PET-OMat, Reuss's bound at 300 K, on a structure that the potential relaxed and DFT didn't run on Al2Co3O12Si3 garnet finished: bulk modulus K = 157 GPa
r2SCAN run on HgP4Si2Zn (100) surface [#82] finished: surface energy per unit area = 0.94 J m-2
r2SCAN+U run on CaCu3Ni4O12 [#204] finished: density of states at the Fermi level = 0.19 per eV per atom
r2SCAN+rVV10 run on Pm-3n Cr3Si(100) on P-62m TaN(11-20) finished: shortest interatomic distance across the interface = 1.91 Å
r2SCAN run on F8HgPb2Sr [#47] finished: distance to the convex hull = 3 meV/atom, E_coh per atom = 3.99 eV atom⁻¹, ρ_calc = 7.31 g/cm³, heat of formation with spin-orbit effects included = -2.672 eV atom⁻¹
HSE06 + spin-orbit coupling run on NbO6SnTa [#8], hole-type charge carriers finished: (PF/τ)_max (300 K) = 13 ×10¹⁰ W/(m K² s), (PF/τ)_max (600 K) = 25 ×10¹⁰ W/(m K² s), (PF/τ)_max (900 K) = 33 ×10¹⁰ W/(m K² s)
r2SCAN run on B6Fe12La [#166] finished: largest site-resolved magnetic moment = 2.57 μB, spontaneous magnetization = 1.48 T, abs(P(E_F)) = 33 %, magnetic energy difference ΔE = E_other − E_FM (lowest-energy other order) = 81 meV per magnetic atom [observed: ordered moment = 0.43 μB (SrNi12B6 type, for Fe, 1.5 K, amplitude-modulated structure, both Fe sites)]
r2SCAN with HSE06 band edges run on pyrochlore Y2Ge2O7 [Fd-3m], Ge on Y's site, in the growth that favours it most finished: formation energy at the VBM for charge state +1 = -1.83 eV, formation energy at the VBM for charge state 0 = 1.86 eV, formation energy at the VBM for charge state -1 = 4.93 eV
r2SCAN run on C4HfWZr2 [#186] finished: E_form = -0.79 eV atom⁻¹
r2SCAN run on Ag2CuO4P [#1] finished: average Ag Bader charge = 0.60 e, average Cu Bader charge = 0.85 e, average P Bader charge = 3.85 e, average O Bader charge = -1.47 e
r2SCAN run on BLi3O8P2 [#15] finished: E_form = -2.52 eV atom⁻¹
r2SCAN run on LiO6PtSr2 [#14] finished: average volume per atom = 12.2 Å³/atom
rigid-ion Morse (force field) run on LiNbO3-type zinc metatitanate, under biaxial strain of -3% in the (0001) plane finished: strain energy E_s = 24.56 meV/atom, mean in-plane stress (negative in compression) = -13.48 GPa
r2SCAN shifted to the HSE06 gap run on olivine-type AsLiMgO4 finished: long-wavelength index of refraction = 1.69, optical permittivity ε_opt = 2.86, n at 589 nm = 1.71, static electronic birefringence = 0.067, birefringence Δn at 589 nm = 0.070, V_d = 59
r2SCAN run on Sr2Ni3ZnGe4 [P-4m2] finished: reflectance dip wavelength = 430 nm, reflectance at the dip = 34 %
r2SCAN and r2SCAN+rVV10 run on PdSeO3 (palladium(II) selenite) [#12] finished: static relative permittivity = 6.8